At the DFT-PBE level, Ir4TiZr (F-43m) shows a unit-cell volume of 396.0 Å³ and a number of formula units Z of 4.